First-principles data

1. orthorhombic Li₂HgSiSe₂Te₂ (Fmm2), shear strain of +3.6% between the [010] and [100] directions: DFT (PBEsol) calculated band gap 0.5 eV
2. rhombohedral BaVO₃ (R-3m): r2SCAN meta-GGA calculated band gap 0.0 eV
3. orthorhombic Sr₂MgBi₂ (Cmc2₁): HSE06 hybrid DFT calculated band gap 1.0 eV
4. InGa4As5 (I-4), on the lattice of InGa4P5: r2SCAN meta-GGA calculated band gap 1.6 eV [experiment: Ga0.8In0.2As (alloy, F-43m): band gap 1.13 eV (film, 300 K, direct; epitaxial single crystal on (100) GaAs, n = 1e17-1e18 cm-3, electroreflectance)]
5. titanium(IV) oxide-B, under uniaxial strain of +1.5% in the [001] direction, other dimensions fixed: MVS calculated band gap 3.3 eV [experiment: TiO2 (TiO2 (B), C2/m): band gap 3.0 eV (n-type)]
6. monoclinic CaGa₄O₇ (C2/c): HSE06 hybrid DFT calculated band gap 4.5 eV
7. Gd2S3-type Y2O3 (Pnma): r2SCAN meta-GGA calculated band gap 3.3 eV [experiment: Y2O3 (Ia-3): band gap 5.6 eV (approximate)]
8. cubic Hg₄Sn₂₃ (I-43m): HSE06 hybrid DFT calculated band gap 1.1 eV